Computed values

Task: estimate the DFT-PBE result for Sn3Hf3N8 (space group R-3m).
Answer: unit cell volume (hexagonal axes) 571.1 Å³, number of atoms in the cell 42 and volume per atom 13.60 Å³

Task: estimate the BEEF-vdW result for RuBaAs (space group P4/nmm).
Answer: unit cell volume (6 atoms) 175.8 Å³

Task: estimate the DFT-HSE06 result for ScZn2LiO4 (space group I-42m).
Answer: unit cell volume (Z = 2) 192.6 Å³

Task: estimate the PET-OMAD-S (machine-learned potential) result for titanium(IV) oxide-II.
Answer: unit cell volume 121.5 Å³, number of formula units Z 4 and volume per atom 10.13 Å³

Task: estimate the WC result for ZrSiO4 (space group F-43m).
Answer: unit cell volume (Z = 4) 560.5 Å³

Q: What does DFT-PBEsol give for WMo2Ti3B6 (space group C2)?
A: The unit cell volume (24 atoms) is 242.4 Å³.

Q: What does SCAN give for beta-tripotassium hexafluoroaluminate (space group I4/m)?
A: The unit cell volume (Z = 10) is 1483 Å³ and the volume per atom is 14.83 Å³.

Task: estimate the DFT-r2SCAN result for ZnSiPAs (space group Cc).
Answer: unit cell volume 321.8 Å³, number of atoms in the cell 16 and volume per atom 20.11 Å³

Task: estimate the DFT-r2SCAN result for zinc(II) sulfide (space group P3m1).
Answer: unit cell volume (20 atoms) 391.0 Å³

Q: What does PET-OMat-S (machine-learned potential) give for Cu2HgSnS4 (space group Fmm2)?
A: The unit cell volume is 700.1 Å³ and the number of formula units Z is 4.

Task: estimate the DFT-PBEsol result for Ba2Zn2Se3S (space group C2/m).
Answer: unit cell volume 1067 Å³, number of formula units Z 4 and volume per atom 33.34 Å³

Task: estimate the DFT-r2SCAN result for full-Heusler AlTaFe2 (space group Fm-3m).
Answer: unit cell volume (Z = 4) 201.8 Å³

Q: What does DFT-PBE give for TlCsTe (space group F-43m)?
A: The unit cell volume is 3318 Å³ and the number of formula units Z is 16.

Q: What does SevenNet-l3i5+D3(BJ) (machine-learned potential) give for Cs2MgH4 (space group I4/mmm)?
A: The unit cell volume (Z = 2) is 266.5 Å³.

Q: What does DFT-HSE06 give for ZrMg2O4 (space group C2/m)?
A: The unit cell volume is 179.9 Å³ and the number of atoms in the cell is 14.

Task: estimate the PBE+D3(BJ) result for BiSb3Se6 (space group Cm).
Answer: unit cell volume 533.8 Å³ and number of formula units Z 2